At the r2SCAN level, Cr2 N1 Ru2 [R-3m] shows a net magnetic moment per formula unit of 0.00 μB.
According to r2SCAN, Al3 Ho2 Si2 [C2/m] (remark: 4f moments left out) has a net magnetic moment per formula unit of 0.00 μB.
According to r²SCAN+rVV10, Ba4Ge2Te5Se3 [P1] has a net magnetic moment per formula unit of 0.00 μB.
According to PBEsol, Pa1 Tc2 Y2 [C2/c] has a net magnetic moment per formula unit of 0.00 μB.